DFT results

Ba₇Pd₂In₂ in Cmmm, #65 | r²SCAN | interband ε2 (3 eV) 6.5 | interband ε2 (5 eV) 3.8
K₂BaGeSe₄ in I4̄2m, #121 | r2SCAN+rVV10 | mean electron mass 0.52 m_e
δ-TiH2 in Fm-3m | PBE+D3 | energy of formation -0.56 eV/atom; vs lab value: formation enthalpy = -144 kJ/mol (cubic, 298 K)
Bi₂GeO₅ in Cm, #8 | r²SCAN (remark: signs depend on the cell's orientation) | second-harmonic coefficient (d33) 7.70 pm/V | second-harmonic coefficient (d11) 6.98 pm/V | second-harmonic coefficient (d31) -2.54 pm/V | second-harmonic coefficient (d13) -1.61 pm/V | second-harmonic coefficient (d32) -1.14 pm/V | second-harmonic coefficient (d12) -0.46 pm/V
Zn5Se3STe in Cm, +2% biaxial strain in the (001) plane, other dimensions held | r²SCAN | energy relative to the unstrained cell 7.886 meV/atom | mean in-plane stress, positive in tension 2.614 GPa
FePSe in P21/c, (100) surface, ending in Se over Fe | r²SCAN | outer atoms move out from slab middle (Se) 0.01 Å
foordite (SnNb₂O₆), (311̄) surface | r²SCAN | surface energy 0.70 J/m2
Sc₂PtZn₃ in Fmmm, #69 | r²SCAN | states at the Fermi level per eV per atom of its element (Sc 3d) 0.73 | states at the Fermi level per eV per atom of its element (Pt 5d) 0.16 | states at the Fermi level per eV per atom of its element (Zn 3d) 0.009
YClBr2 in C2/m | DFT-LDA | energy of formation -2.30 eV/atom
Ba2Cu2S3 in C2/m, holes | r2SCAN with spin–orbit coupling (remark: The undoped crystal's own electrons and holes change the coefficient by 10 μV/K or more up to 10¹⁸ per cm³ at 600 K and up to 10¹⁹ at 900 K, and the second set's often at heavier doping and lower temperature too. Those values, of which some even have their sign reversed, hang on the gap, and on giving electrons and holes the same relaxation time. r2SCAN usually makes a gap too narrow. HSE06 gives these bands a gap of 1.49 eV) | highest power factor over relaxation time (300 K) 9.6 ×10¹⁰ W/(m K² s) | highest power factor over relaxation time (600 K) 28 ×10¹⁰ W/(m K² s) | highest power factor over relaxation time (900 K) 43 ×10¹⁰ W/(m K² s)
Ta₃Nb₂CrC₆ in P3m1, #156, -3% uniaxial strain along [1-100] | GGA-PBEsol | mean transverse strain 0.805 %
GdTl₃ in Pm3̄m, #221 | r²SCAN | mean Bader basin volume (Gd) 20.2 Å³ | mean Bader basin volume (Tl) 29.0 Å³